Simulation summary

VRh8 (space group No. 139) | r2SCAN | formation energy from the elements -0.19 eV atom⁻¹
CuIn3As2Se2 (space group No. 115) | r2SCAN | formation energy from the elements -0.47 eV atom⁻¹
BaMgCu (space group P4/nmm) | r2SCAN | formation energy from the elements -0.02 eV atom⁻¹
InSe (space group No. 139) | HSE06+D3 | formation energy from the elements -0.58 eV atom⁻¹ [measured: InSe (phase not stated): formation enthalpy -28.2 kcal/mol (298 K, combustion calorimetry)]
CaMnAs (space group P4/nmm) | LDA (remark: doubtful: it includes the strain energy of another functional's geometry) | formation energy from the elements -0.57 eV atom⁻¹
BaAg2Ga (space group R-3m) | r2SCAN | formation energy from the elements -0.27 eV atom⁻¹
Ba3La8SbF32 (space group No. 1) | PBE0 | formation energy from the elements -4.11 eV atom⁻¹
CsReO4 (space group No. 88) | r²SCANh | formation energy from the elements -2.01 eV atom⁻¹ [measured: CsReO4 (Pnma): formation enthalpy -1076 kJ/mol (298 K)]